Computed values

According to SCAN, NbPdGe (P-62m, No. 189) (remark: doubtful: the average over energy may be far from the value at the Fermi level itself, and can even change the other way) has a DOS near E_F (about ±0.4 eV) of 0.692 states/eV per atom. At the r2SCAN meta-GGA level, AgSc5S8 (F-43m, No. 216) shows an optical dielectric constant of 6.62, an ionic permittivity of 7.23, a real part of the refractive index of 2.57, a refractive index anisotropy (Δn) of 0.000, a reflectance R (hν < E_g) of 0.194 and an electronic contribution to the polarizability of 48.1 Å³ per formula unit.